Simulation summary

r2SCAN predicts that La3Au2Al7 (R-3m) has an average volume per atom of 21.0 Å³/atom.
r2SCAN gives orthorhombic CaHfO3 (at 300 kelvin) a lattice thermal conductivity along the a axis within a single 100 nm grain of 3.3 W m-1 K-1, a b-axis κ_ph within one 100 nm crystallite of 3.7 W m-1 K-1 and a lattice contribution to the thermal conductivity along c within one grain of size 100 nm of 3.5 W m-1 K-1.
r2SCAN+rVV10 gives K2UNpS6 (P21/c) an E_hull of 64 meV atom⁻¹, a cohesive energy E_c of 4.68 eV per atom, a density ρ of 4.65 g/cc and a spin-orbit-corrected formation energy per atom of -1.577 eV per atom.
r2SCAN+rVV10 gives C16H24Mn2N2O10 (P-1) a θ_CW of -453 K.